Simulation summary

Al1 Ca1 Ir1 [Pbcm] by r2SCAN meta-GGA -> orbital-resolved DOS at E_F for Ca 3d (eV⁻¹ per Ca atom) 0.20, orbital-resolved DOS at E_F for Ir 5d (eV⁻¹ per Ir atom) 0.35, orbital-resolved DOS at E_F for Al 3p (eV⁻¹ per Al atom) 0.38
Pt5In [Cmmm] by r2SCAN meta-GGA -> orbital-resolved DOS at E_F for Pt 5d (eV⁻¹ per Pt atom) 1.06, orbital-resolved DOS at E_F for In 5s (eV⁻¹ per In atom) 0.092, orbital-resolved DOS at E_F for In 5p (eV⁻¹ per In atom) 0.12
Ga1 In5 Sr1 [P4/mmm] by r2SCAN meta-GGA -> orbital-resolved DOS at E_F for Sr 4d (eV⁻¹ per Sr atom) 0.28, orbital-resolved DOS at E_F for In 5s (eV⁻¹ per In atom) 0.10, orbital-resolved DOS at E_F for In 5p (eV⁻¹ per In atom) 0.31, orbital-resolved DOS at E_F for Ga 4s (eV⁻¹ per Ga atom) 0.056, orbital-resolved DOS at E_F for Ga 4p (eV⁻¹ per Ga atom) 0.15
C1 N1 Sb1 Ti3 [P-3m1] by r2SCAN meta-GGA -> orbital-resolved DOS at E_F for Ti 3d (eV⁻¹ per Ti atom) 0.85, orbital-resolved DOS at E_F for C 2p (eV⁻¹ per C atom) 0.078, orbital-resolved DOS at E_F for Sb 5s (eV⁻¹ per Sb atom) 0.033, orbital-resolved DOS at E_F for Sb 5p (eV⁻¹ per Sb atom) 0.36, orbital-resolved DOS at E_F for N 2p (eV⁻¹ per N atom) 0.12
Al2 Mn1 Sc6 [P-62m] by r2SCAN meta-GGA -> orbital-resolved DOS at E_F for Sc 3d (eV⁻¹ per Sc atom) 1.03, orbital-resolved DOS at E_F for Mn 3d (eV⁻¹ per Mn atom) 0.62, orbital-resolved DOS at E_F for Al 3p (eV⁻¹ per Al atom) 0.32
Cu1 La2 Mg4 Rh1 [Amm2] by r2SCAN meta-GGA -> orbital-resolved DOS at E_F for La 5d (eV⁻¹ per La atom) 0.96, orbital-resolved DOS at E_F for La 4f (eV⁻¹ per La atom) 0.087, orbital-resolved DOS at E_F for Rh 4d (eV⁻¹ per Rh atom) 0.29, orbital-resolved DOS at E_F for Cu 3d (eV⁻¹ per Cu atom) 0.048
Hf2TaFe5B2 [P4/mbm] by r2SCAN meta-GGA -> orbital-resolved DOS at E_F for Hf 5d (eV⁻¹ per Hf atom) 0.097, orbital-resolved DOS at E_F for Ta 5d (eV⁻¹ per Ta atom) 0.046, orbital-resolved DOS at E_F for Fe 3d (eV⁻¹ per Fe atom) 0.21, orbital-resolved DOS at E_F for B 2p (eV⁻¹ per B atom) 0.045
Y2NiSb [Pnma] by r2SCAN meta-GGA -> orbital-resolved DOS at E_F for Y 4d (eV⁻¹ per Y atom) 0.94, orbital-resolved DOS at E_F for Ni 3d (eV⁻¹ per Ni atom) 0.51, orbital-resolved DOS at E_F for Sb 5s (eV⁻¹ per Sb atom) 0.016, orbital-resolved DOS at E_F for Sb 5p (eV⁻¹ per Sb atom) 0.17
ScRuGe [P-62m] by r2SCAN meta-GGA -> orbital-resolved DOS at E_F for Sc 3d (eV⁻¹ per Sc atom) 0.22, orbital-resolved DOS at E_F for Ru 4d (eV⁻¹ per Ru atom) 0.42, orbital-resolved DOS at E_F for Ge 4s (eV⁻¹ per Ge atom) 0.012, orbital-resolved DOS at E_F for Ge 4p (eV⁻¹ per Ge atom) 0.14
La4Rh2Ag [Cc] by r2SCAN meta-GGA -> orbital-resolved DOS at E_F for La 5d (eV⁻¹ per La atom) 0.98, orbital-resolved DOS at E_F for La 4f (eV⁻¹ per La atom) 0.095, orbital-resolved DOS at E_F for Rh 4d (eV⁻¹ per Rh atom) 0.25, orbital-resolved DOS at E_F for Ag 4d (eV⁻¹ per Ag atom) 0.044
Mo5 W4 [I4/mmm] by r2SCAN meta-GGA -> orbital-resolved DOS at E_F for W 5d (eV⁻¹ per W atom) 0.34, orbital-resolved DOS at E_F for Mo 4d (eV⁻¹ per Mo atom) 0.42
CrB-type ThIr by r2SCAN meta-GGA -> orbital-resolved DOS at E_F for Th 6d (eV⁻¹ per Th atom) 0.59, orbital-resolved DOS at E_F for Th 5f (eV⁻¹ per Th atom) 0.16, orbital-resolved DOS at E_F for Ir 5d (eV⁻¹ per Ir atom) 0.17
La1 Rh2 Sn2 [I4/mmm] by r2SCAN meta-GGA -> orbital-resolved DOS at E_F for La 5d (eV⁻¹ per La atom) 0.82, orbital-resolved DOS at E_F for La 4f (eV⁻¹ per La atom) 0.091, orbital-resolved DOS at E_F for Rh 4d (eV⁻¹ per Rh atom) 0.63, orbital-resolved DOS at E_F for Sn 5s (eV⁻¹ per Sn atom) 0.027, orbital-resolved DOS at E_F for Sn 5p (eV⁻¹ per Sn atom) 0.33
Ag1 Zn2 [Fd-3m] by r2SCAN meta-GGA -> orbital-resolved DOS at E_F for Ag 4d (eV⁻¹ per Ag atom) 0.030, orbital-resolved DOS at E_F for Zn 3d (eV⁻¹ per Zn atom) 0.004
Ba3 P2 Pd2 [Immm] by r2SCAN+rVV10 -> orbital-resolved DOS at E_F for Ba 5d (eV⁻¹ per Ba atom) 0.25, orbital-resolved DOS at E_F for Pd 4d (eV⁻¹ per Pd atom) 0.26, orbital-resolved DOS at E_F for P 3p (eV⁻¹ per P atom) 0.28
Ni1 Pt3 Si4 Y2 [P-4m2] by r2SCAN meta-GGA -> orbital-resolved DOS at E_F for Y 4d (eV⁻¹ per Y atom) 0.66, orbital-resolved DOS at E_F for Ni 3d (eV⁻¹ per Ni atom) 0.84, orbital-resolved DOS at E_F for Pt 5d (eV⁻¹ per Pt atom) 0.26, orbital-resolved DOS at E_F for Si 3p (eV⁻¹ per Si atom) 0.33